Formula; Space group; Functional; Result
MgCdNb2S7; C2, #5; WC; "cell volume 535.3 Å³; number of atoms in the cell 22"
Ca3PbSe4; Pmmm, #47; SCAN; "unit cell volume 215.6 Å³; number of formula units Z 1"
Sr2HfSe4; I4/mmm, #139; r²SCAN; cell volume (14 atoms) 411.7 Å³
KNaFe2Se4; I-4, #82; r2SCAN+rVV10; "conventional cell volume 428.0 Å³; number of formula units Z 2; volume per atom 26.75 Å³"
K2TlPBr6; R-3; r²SCAN; "cell volume V (hexagonal axes) 1088 Å³; number of atoms in the cell 30; volume per atom 36.27 Å³"
Mg2NiCu; P4/mmm, #123; PET-OMat-S (machine-learned potential); volume of the conventional unit cell (4 atoms) 58.94 Å³
ScPt2Sn; P4/mmm, #123; r²SCAN; cell volume V (4 atoms) 71.18 Å³
CsCl-type ZrRu; -; GGA-PBE; cell volume (2 atoms) 34.94 Å³
CaBiSbO4; C2/m; GGA-PBEsol; conventional cell volume (Z = 4) 461.2 Å³
W3Se4; R-3; r²SCAN; unit cell volume (hexagonal axes, 42 atoms) 927.3 Å³
Au5In4Bi; P3m1, #156; r²SCAN; "volume of the conventional unit cell 234.7 Å³; number of formula units Z 1; volume per atom 23.47 Å³"
Nd2Zr3O8Br2; Pbcn, #60; r2SCAN+rVV10; "cell volume V 990.6 Å³; number of atoms in the cell 60"
alpha-Zr; -; RPBE; cell volume V (2 atoms) 47.92 Å³
AgI; Fm-3m, #225; r2SCAN+D4; unit cell volume (8 atoms) 225.8 Å³
ordered Mg0.25Cd0.25Zn0.5Se; R3m, #160; MACE-MPA-0 (machine-learned potential); "unit-cell volume (hexagonal axes) 628.0 Å³; number of atoms in the cell 24"
tetragonal zircon BiVO4; I41/amd; r2SCAN+rVV10; "unit cell volume 340.1 Å³; number of atoms in the cell 24"
InGaAlN3; P3m1, #156; GGA-PBE; "unit cell volume (6 atoms) 76.58 Å³; volume per atom 12.76 Å³"
SrAg2; Imma, #74; SevenNet-l3i5 (machine-learned potential); cell volume V (12 atoms) 319.1 Å³
cubic Laves phase LaPt2; -; SevenNet-0 (machine-learned potential); "cell volume 486.2 Å³; number of atoms in the cell 24"
NaCrSe2; P-3m1, #164; HSE; "cell volume V 83.37 Å³; number of atoms in the cell 4"
spinel ZnFe2O4; Fd-3m, #227; HSE; unit-cell volume (56 atoms) 602.0 Å³
NaLi5MgTe4; Cmcm, #63; r2SCAN+rVV10; volume of the unit cell (Z = 4) 1165 Å³
Ca2Pd6As3; P-62m, #189; GGA-PBEsol; cell volume V (11 atoms) 198.3 Å³
ordered In0.4Ga0.4Al0.2As; Cm, #8; GGA-PBEsol; "volume of the unit cell (20 atoms) 498.0 Å³; volume per atom 24.90 Å³"